At the r²SCAN level, La$_4$N$_3$F in Cmmm, orthorhombic shows a formation energy of -1.94 eV per atom. Experiment gives TlCNS (Pbcm) a formation enthalpy of 6.8 kcal/mol (single crystal, 298 K). According to PET-MAD-S 1.6 (machine-learned potential), TlCNS in Pbcm, orthorhombic has a formation energy of -0.06 eV per atom. When Na2UO4 (Pbam) is measured, the formation enthalpy is -1897.7 kJ/mol (α, 298 K, recommended average of five determinations, solution calorimetry). At the r2SCAN+rVV10 level, alpha-sodium monouranate shows a formation energy of -2.83 eV per atom. According to r²SCAN, Ti2TaVN6 in P-4m2 has a formation energy of -1.31 eV per atom.